Calculated properties

Formula & Space group & Case & Theory & Remark & Electron effective mass m* [m0] \\
\hline
sodium beryllium fluoride (Na$_4$BeF$_6$) & Cc & - & DFT-r2SCAN & - & 0.64 \\
C$_{14}$H$_4$S$_{12}$ & P$\bar{1}$ & - & rVV10 & - & 2.46 \\
cesium magnesium hydride (CsMgH$_3$) & R$\bar{3}$m & - & DFT-r2SCAN & - & 0.41 \\
platinum titanium sulfide (PtTiS$_4$) & P$\bar{3}$m1 & carriers: electrons & HSE06 with spin-orbit coupling where it matters, over all directions & - & 0.84 \\
potassium sodium zinc hydride (K$_2$NaZnH$_5$) & I4/mcm & - & DFT-r2SCAN & - & 0.54 \\
K$_6$ICl$_5$ & C2/m & - & r²SCAN+rVV10 & - & 0.43 \\
cubic perovskite strontium tin oxide & - & -1.5% biaxial strain in the (111) plane & GLLB-SC & - & 0.26 \\
Cs$_4$PCl & R$\bar{3}$m & - & r²SCAN+rVV10 & - & 0.27 \\
VTeI & P2$_1$/m & - & MVS & doubtful & 1.67 \\
magnesium cadmium zinc telluride (MgCd$_2$Zn$_2$Te$_5$) & Imm2 & - & DFT-PBEsol & - & 0.09 \\
gallium copper silver oxide (Ga$_2$CuAgO$_4$) & P$\bar{6}$m2 & - & DFT (LDA) & - & 0.42 \\
cesium mercury tin sulfide (Cs$_2$Hg$_3$Sn$_2$S$_8$) & P$\bar{1}$ & - & r²SCAN+rVV10 & - & 0.34 \\